Calculated properties

formula & symmetry & functional & result \\
\hline
TiBi2 & I4/mcm & PBEsol+DMFT & Sommerfeld parameter γ 4.215 mJ/(mol K²) \\
Y4Ge2SeS & P2/m, #10 & r2SCAN & E_hull 32 meV/atom; atomization energy per atom 5.37 eV/atom; Fermi-level density of states 0.14 per eV per atom; γ_band 2.72 mJ/(mol K²); density 5.21 g/cc \\